Computed values

Compound & Space group & System & Theory & Remark & Calculated band gap [eV] \\
\hline
Pb$_{0.75}$Fe$_{0.25}$S & Fm-3m & substitutionally disordered alloy & DFT-HSE06 & The cell didn't keep the structure that is given, since its atoms lie 0.40 Å (rms) from their sites and it was strained by 4%, so its values are those of a distorted form & 1.11 \\